Within r²SCAN+rVV10, Rb3AcNp2Te6 (space group C2/m) is found to have an effective density of valence states at 300 K of 1.4e+19 per cm³, a distance to the next valence band of its spin of 0.09 eV and a distance to the valence top of the other spin of 0.91 eV.